Th2Zn17-type Sm2Fe15Al2 (R-3m) by r²SCAN → unit cell volume (hexagonal axes) 810.5 Å³, number of atoms in the cell 57
MoFeCo₃Cu₃ (P-4m2) by EAM (force field) → unit cell volume (Z = 1) 96.45 Å³
α-quartz SiO₂ (P3₂21) by r²SCAN → unit cell volume 113.8 Å³, number of atoms in the cell 9
Tm₃Sc₃S₈ (R-3m) by GGA-PBE → unit cell volume (hexagonal axes) 886.6 Å³, number of formula units Z 3
RbKNaSb (P-3m1) by SCAN → unit cell volume 313.6 Å³, number of formula units Z 2
Nb₂Ir₉Cu (P4/mmm) by r²SCAN → unit cell volume 173.9 Å³, number of atoms in the cell 12
AuInSe2 (I4/mcm) by RPBE → unit cell volume (Z = 4) 404.0 Å³
TaMoRuCoRh₄ (Amm2) by MACE-MPA-0 (machine-learned potential) → unit cell volume 226.9 Å³, number of formula units Z 2
ordered InP₀.₅As₀.₅ (Fdd2) by MACE-MPA-0+D3(BJ) (machine-learned potential) → unit cell volume 869.6 Å³, number of atoms in the cell 32
B2 TiPt (Pm-3m) by LDA → unit cell volume 30.21 Å³, number of atoms in the cell 2
Hf₃Zn₄Ga₂ (C2/m) by r²SCAN → unit cell volume (Z = 2) 297.7 Å³
Ca₂Pt₉B₅ (Cm) by r²SCAN → unit cell volume (Z = 2) 488.6 Å³, volume per atom 15.27 Å³
Zn₂PBr (R3m) by PET-MAD-S 1.6+D3(BJ) (machine-learned potential) → unit cell volume (hexagonal axes) 276.4 Å³, number of formula units Z 3, volume per atom 23.03 Å³
Be₂CuScTe₄ (I-42m) by SevenNet-l3i5 (machine-learned potential) → unit cell volume (16 atoms) 432.5 Å³
KAgSiO₃ (C2/c) by PBEsol+D3 → unit cell volume (24 atoms) 325.1 Å³
Cu₃GaO₆ (Ibca) by r²SCAN+U → unit cell volume (80 atoms) 793.6 Å³
As₂TeO₈ (C2/m) by vdW-DF3-opt2 → unit cell volume 265.1 Å³, number of formula units Z 2, volume per atom 12.05 Å³
Ti₃Ru₄Zn (R-3m) by GGA-PBEsol → unit cell volume (hexagonal axes, 24 atoms) 332.2 Å³
Ag₂S₂O₅ (Imm2) by r²SCAN+rVV10 → unit cell volume 252.7 Å³, number of atoms in the cell 18, volume per atom 14.04 Å³
Ta₃Cr₅ (Cmmm) by PET-OMAD-S (machine-learned potential) → unit cell volume (Z = 2) 217.3 Å³, volume per atom 13.58 Å³
ordered Sc₀.₄Al₀.₄Ga₀.₂N (R-3m) by PET-OMat-S (machine-learned potential) → unit cell volume (hexagonal axes, 30 atoms) 298.4 Å³
rock-salt YN by GGA-PBEsol → unit cell volume (8 atoms) 114.5 Å³
FeRhSb₅Se (P1) by r²SCAN+rVV10 → unit cell volume (Z = 2) 371.5 Å³, volume per atom 23.22 Å³
RhGa₂ (P4/mmm) by optB88-vdW → unit cell volume 53.90 Å³, number of atoms in the cell 3